Calculated properties

| crystal | symmetry | case | functional | static relative permittivity |
|---|---|---|---|---|
| orthorhombic ordered Cs0.75Na0.25Pb | Cmcm | - | r2SCAN | 14.1 |
| trigonal LiMgAlH6 (lithium magnesium aluminum hydride) | P321 | - | r2SCAN | 9.5 |
| rhombohedral cerium formate | R3m | - | r2SCAN+U and HSE06 | 7.6 |
| tetragonal NaLi2BrI2 | I4/mmm | at 1 gigapascals | AM05 | 14.3 |
| Fr3HI2 | P-3m1 | - | PBEsol | 7.7 |
| monoclinic Cu2In2SiS6 | Cc | - | r2SCAN | 12.0 |
| rhombohedral RbK2LaBr6 (rubidium potassium lanthanum bromide) | R3 | under biaxial strain of +1% in the (0001) plane, other dimensions fixed | PBEsol | 5.9 |
| monoclinic BaTiV2O8 (barium titanium vanadium oxide) | C2/m | - | r2SCAN | 20.3 |